{"formula": "Sn2InCoTe", "sg": "P4/mmm, no. 123", "xc": "r2SCAN+rVV10", "cell volume [Å³]": 121.2, "number of formula units Z": 1, "volume per atom [Å³]": 24.23}
{"formula": "tetragonal palladium sulfide", "xc": "DFT-HSE06", "volume of the unit cell [Å³]": 275.5, "number of atoms in the cell": 16}
{"formula": "Pd6MnCr", "sg": "P4/mmm, no. 123", "xc": "DFT-PBEsol", "volume of the conventional unit cell (8 atoms) [Å³]": 113.2}
{"formula": "InSc2Au2AgO6", "sg": "C2/m, no. 12", "xc": "HSEsol", "unit cell volume [Å³]": 660.0, "number of atoms in the cell": 48, "volume per atom [Å³]": 13.75}